MoZnN2 (R3m) / r2SCAN / unit-cell volume (hexagonal axes): 125.4 Å³ / number of atoms in the cell: 12 / volume per atom: 10.45 Å³
AgCu3O4 (Fmmm) / r2SCAN / cell volume V: 373.7 Å³ / number of atoms in the cell: 32
Au2Lu (I4/mmm) / optB86b-vdW / unit cell volume (6 atoms): 118.3 Å³
Nb3Hf4Lu3O20 (P-1) / r²SCANh / unit cell volume: 689.4 Å³ / number of atoms in the cell: 60